Calculated properties

Compound; Theory; Remark; ion-clamped dielectric constant; Zero-frequency dielectric constant
amorphous 56.2In₂O₃-43.8ZnO (mol%); r²SCAN+rVV10; a learned potential made the glass; 4.56; 15.9
a-Hf₀.₅₂Sc₀.₄₈O₁.₀₉₁N₀.₄₄₆; r²SCAN+rVV10; a learned potential made the glass; 5.22; 23.0
amorphous Hf76Si24 oxide; r²SCAN+rVV10; a learned potential made the glass; 3.80; 15.4
amorphous 49.3In₂O₃-50.7SnO₂ (mol%); r²SCAN+rVV10; a learned potential made the glass; 4.39; 16.1